Calculated properties

Measurements on CdTe (F-43m) find a thermal conductivity of 0.06 W/(cm K), or 6 W/(m K) (zincblende). At the DFT (r2SCAN) level, sphalerite-type CdTe shows an orientation-averaged phonon thermal conductivity at room temperature of 6.489 W m-1 K-1 and a directionally averaged lattice thermal conductivity at room temperature without isotope scattering of 6.628 W m-1 K-1.